crystal & symmetry & theory & result \\
\hline
monoclinic AsIn$_3$S$_3$ & Cm, monoclinic & r²SCAN & conventional cell volume (14 atoms) 375.8 Å³; volume per atom 26.84 Å³ \\
trigonal Cr$_2$V & P$\bar{3}$m1, trigonal & GGA-PBEsol & cell volume 36.12 Å³; number of atoms in the cell 3; volume per atom 12.04 Å³ \\
trigonal BaGaGeH & P3m1, trigonal & HSE & volume of the unit cell (Z = 1) 85.04 Å³ \\
monoclinic HfMo$_2$Ti & P2/m, monoclinic & GGA-PBEsol & volume of the unit cell 66.32 Å³; number of formula units Z 1 \\
tetragonal CGeSi$_2$ & P$\bar{4}$m2, tetragonal & AM05 & conventional cell volume (4 atoms) 59.40 Å³ \\
orthorhombic GeSc$_2$Y & Pnma, orthorhombic & r²SCAN & cell volume 385.6 Å³; number of formula units Z 4 \\
orthorhombic Cd$_2$Mg$_2$Se$_3$Te & Pmm2, orthorhombic & GGA-PBE & unit-cell volume 239.5 Å³; number of atoms in the cell 8 \\
beta-Ge$_3$N$_4$ & - & PET-OMAD-S (machine-learned potential) & unit-cell volume (14 atoms) 173.2 Å³ \\
tetragonal NbTaTe$_8$ & P422, tetragonal & r²SCAN & unit-cell volume 300.3 Å³; number of formula units Z 1 \\
orthorhombic AlCa$_2$Ga$_7$ & C222, orthorhombic & PET-MAD-S 1.6 (machine-learned potential) & unit cell volume (20 atoms) 397.6 Å³ \\
orthorhombic O$_2$S & Aea2, orthorhombic & rev-vdW-DF2 & conventional cell volume 213.7 Å³; number of formula units Z 4 \\
cubic BNbRh$_3$ & Pm$\bar{3}$m, cubic & GGA-PBEsol & unit cell volume 66.56 Å³; number of atoms in the cell 5 \\
orthorhombic Co$_5$Ge$_3$NiSi$_3$ & Imm2, orthorhombic & GGA-PBEsol & unit cell volume (Z = 2) 270.5 Å³ \\
tetragonal MgO$_2$Sn & P4mm, tetragonal & PBE+D3(BJ) & conventional cell volume 68.38 Å³; number of atoms in the cell 4 \\
monoclinic GaInN$_4$Sc$_2$ & P2/m, monoclinic & LDA & cell volume V 87.11 Å³; number of atoms in the cell 8 \\
orthorhombic N$_3$NbTi$_2$ & Immm, orthorhombic & PET-MAD-S 1.6 (machine-learned potential) & unit-cell volume 119.1 Å³; number of formula units Z 2; volume per atom 9.927 Å³ \\
orthorhombic AgCaGe$_2$Mn & F222, orthorhombic & GAM & volume of the conventional unit cell 426.9 Å³; number of formula units Z 4; volume per atom 21.35 Å³ \\
valentinite (O$_3$Sb$_2$) & - & r2SCAN+rVV10 & conventional cell volume (20 atoms) 325.8 Å³; volume per atom 16.29 Å³ \\
UCu4Al8 & I4/mmm & r²SCAN & volume of the unit cell 391.8 Å³; number of atoms in the cell 26 \\
HfZr2TiO8 & P2/m & GGA-PBEsol & unit cell volume 144.6 Å³; number of atoms in the cell 12 \\
orthorhombic Ir$_2$PdV & Amm2, orthorhombic & r²SCAN & volume of the conventional unit cell (16 atoms) 222.7 Å³ \\
trigonal Al$_3$AsNP & P3m1, trigonal & GGA-PBEsol & volume of the conventional unit cell (Z = 1) 105.7 Å³ \\
orthorhombic Mg$_2$O$_3$Zn & Cmc2$_1$, orthorhombic & HSE & unit cell volume (24 atoms) 284.2 Å³ \\
CoCu2Al3 & P4/mmm & GGA-PBEsol & unit cell volume 74.05 Å³; number of formula units Z 1 \\
Ge-III & - & Tersoff (force field) & unit cell volume 261.4 Å³; number of atoms in the cell 12 \\
AgC4P3 & Ima2 & rev-vdW-DF2 & conventional cell volume (Z = 4) 638.1 Å³ \\
cubic PtS$_2$ & Fd$\bar{3}$m, cubic & r²SCAN & volume of the conventional unit cell (Z = 16) 999.8 Å³ \\
rhombohedral Co$_2$Ni$_4$Pd & R$\bar{3}$m, rhombohedral & MACE-MPA-0 (machine-learned potential) & unit cell volume (hexagonal axes) 245.6 Å³; number of atoms in the cell 21; volume per atom 11.69 Å³ \\
tetragonal GaTe$_2$Tl & I4/mcm, tetragonal & r2SCAN+rVV10 & unit cell volume 492.5 Å³; number of formula units Z 4; volume per atom 30.78 Å³ \\
tetragonal Li$_2$O$_{15}$U$_3$V$_2$ & I4$_1$/amd, tetragonal & r²SCAN & unit cell volume 1337 Å³; number of formula units Z 4 \\
Ba4As & Pm-3m & HSE & unit cell volume (5 atoms) 285.6 Å³; volume per atom 57.11 Å³ \\
hexagonal HfNi$_6$Ti & P$\bar{6}$m2, hexagonal & PET-OMat-S (machine-learned potential) & cell volume 98.21 Å³; number of formula units Z 1 \\